Task: estimate the HSE06 result for P on O's site in amorphous Si2N2O (remark: this method failed its lab check in oxides; a learned potential made the glass).
Answer: σ[ε(+1/0)] over sites, level referenced to the VBM 0.52 eV, σ[ε(0/-1)] over sites, level referenced to the VBM 0.69 eV and σ[ε(+1/-1)] over sites, level referenced to the VBM 0.55 eV